First-principles data

CaIr2O6 (#62), (110) facet, O termination above O, O and O | r2SCAN meta-GGA | work function φ: 5.81 eV
ScFe6Ga6 (#71) | r2SCAN meta-GGA | shear modulus μ: 73 GPa | elastic modulus: 185 GPa
MgIrCuZn (Pmmm) | r2SCAN meta-GGA | Fermi-level DOS including spin-orbit effects: 0.26 per eV per atom | cohesive energy Ec including the spin-orbit interaction: 3.60 eV per atom
Mn3WN4 (#31) | r2SCAN meta-GGA | ρ_calc: 6.63 g/cm^3 | E_coh: 5.23 eV per atom
MnFePd6 (#123) | r2SCAN meta-GGA | Mn atomic magnetic moment μ(Mn): 4.14 μB | Fe atomic magnetic moment μ(Fe): 3.54 μB
SrTiO3, F migration by the interstitial mechanism, tetragonal, charge -1 | RPA+ on HSE06's orbitals (remark: this method missed its lab check) | migration energy within the (1 1 0) plane: 0.96 eV
CaZrN2 (#166) | r2SCAN's bands fitted to HSE06's (with spin-orbit coupling) | energy gap Eg of the band structure used, at the HSE06+SOC level: 1.38 eV
Co6Ru (#12) | PBEsol+DMFT | largest screened d-shell local moment in the paramagnetic phase: 0.826 μB | max. d-shell μ_inst: 1.649 μB | mass enhancement m*/m: 2.169
Fe2Rh5Ga (#55) | r2SCAN meta-GGA | Fe atomic magnetic moment μ(Fe): 3.42 μB | Ga atomic magnetic moment μ(Ga): -0.04 μB
Ba2PtAuAl4 (Amm2) | r2SCAN meta-GGA | 3p-projected electron count per Al site in the occupied bands: 2.5 | occupied Al 3p band center relative to the Fermi level: -2.84 eV
amorphous In2O3, Ga on In's site | HSE06 hybrid DFT (remark: this method missed its lab check; a learned potential made the glass; only 3 of 6 sites gave a value) | SD of vertical charge transition level from E_VBM across defect sites (q: +1 → 0): 0.47 eV
FrVTeO6 (#74) | r2SCAN shifted to the HSE06 gap | a-axis refractive index at 589 nm: 2.81 | real part of the refractive index for E ∥ b at 589 nm: 2.36 | nc(589 nm): 2.46
BaAu4In2 (#139) | r2SCAN meta-GGA | V/N: 22.5 A^3/atom
CuZn2GaTe4 (#121) | r2SCAN+rVV10 | specific isochoric heat capacity cv at T = 298 K: 0.248 J g⁻¹ K⁻¹
Ba2MnThSe5 (#36) | r2SCAN+rVV10 | formation energy per atom: -1.97 eV per atom
CdAs2 (#98), H_i, at the allowed chemical potentials that minimize its formation energy | r2SCAN+rVV10 with HSE06 band edges | formation energy E_f of the defect with charge +1 for a Fermi level at the top of the valence band: 0.75 eV | formation energy E_f of the defect with charge 0 for a Fermi level at the top of the valence band: 1.68 eV | formation energy E_f of the defect with charge -1 for a Fermi level at the top of the valence band: 2.95 eV
AlGeP (P3m1), Se on P's site, site 1b at 1/3 2/3 0.08, in the growth that favours it most | r2SCAN with HSE06 band edges (remark: further charges may be stable) | formation energy (EF = Eg/2): 0.57 eV
Y2MnCrO6 (#14) | HSE06 hybrid DFT | largest sphere-integrated Mn moment magnitude: 3.28 μB | largest sphere-integrated Cr moment magnitude: 2.39 μB
Sc4HfAl5 (P4/mmm) | r2SCAN meta-GGA | ε2 at 3 eV excluding the intraband (Drude) term: 13 | ε2 at 5 eV excluding the intraband (Drude) term: 9.5
ZrIrGa5 (#123) | r2SCAN meta-GGA | Fermi-level DOS including spin-orbit effects: 0.35 per eV per atom
Ca2SnO4 (#74), evaluated at temperature T = 300 K | r2SCAN meta-GGA | median free path ℓ of the phonons that carry heat: 81 nm | median velocity of the phonons responsible for heat conduction: 3.4 km s⁻¹ | median relaxation time τ of the heat carriers: 20 ps
AuInTe2 (#1) | HSE06 hybrid DFT | computed minimum direct band gap: 1.694 eV | hole conductivity effective mass (directional harmonic mean): 0.488 m₀ | G_Hill: 8.87 GPa | modulus of elasticity (Hill average): 22.27 GPa | Poisson's ratio (Hill): 0.256 | polycrystalline longitudinal sound velocity: 1.955 km s⁻¹
TlBa2LaO5 (#36) | r2SCAN meta-GGA | 5d-projected electron count per La site in the occupied bands: 1.3 | DOS-weighted average of E − E_VBM over occupied La 5d states: -1.61 eV | 4f-projected electron count per La site in the occupied bands: 0.3 | DOS-weighted average of E − E_VBM over occupied La 4f states: -0.73 eV | 2p-projected electron count per O site in the occupied bands: 5.0 | DOS-weighted average of E − E_VBM over occupied O 2p states: -1.21 eV
Fe(BF4)3 (P63/m) | r2SCAN+U+rVV10 | V/N: 11.1 A^3/atom
MoP (P-6m2), +3% biaxial strain in the (11-20) plane | GGA-PBEsol | frequency of the lowest Γ-point optical mode (negative values denote imaginary frequencies): 373.4 1/cm
MgSb2S4 (#12) | r2SCAN+rVV10 | Mg RMS displacement per axis at 298 K: 0.117 Å | Sb RMS displacement per axis at 298 K: 0.118 Å | S RMS displacement per axis at 298 K: 0.114 Å
Ta2RhTe6 (C2/m) | r2SCAN+rVV10 | unscreened Drude ħω_p: 2.90 eV | unscreened plasma energy (minimum over polarisation directions): 1.77 eV | ħω of the lowest plasmon: 18.62 eV | solar absorptance of an opaque sample: 54 % | T_lum (film thickness 10 nm): 40 % | hyperbolic bandwidth: 0.00 eV
ordered Hf0.5Zr0.5C (#123), dilute Ag solute | r2SCAN meta-GGA | Ag solution enthalpy: 3.72 eV | enthalpy of solution of Ag at saturation: 3.72 eV | change in crystal volume on incorporating a single silver impurity: 16.1 Å^3
Mn2Si (#194) | r2SCAN meta-GGA | Si atomic magnetic moment μ(Si): -0.13 μB
ScPt6Zn5 (#65) | r2SCAN meta-GGA | DOS at the Fermi level: 0.25 per eV per atom
Pt2ZnGa4 (R-3m) | r2SCAN meta-GGA | nearest-neighbour Pt–Zn distance: 2.53 Å | nearest-neighbour Pt–Ga distance: 2.54 Å
MnP-type FeP, (011) facet, P termination above Fe | r2SCAN meta-GGA | scalar surface stress ½ Tr f (positive if tensile): 0.7 N/m